- cubic RhBi2 intermetallic (Fm-3m): GGA-PBE volume of the conventional unit cell 305.8 Å³, number of atoms in the cell 12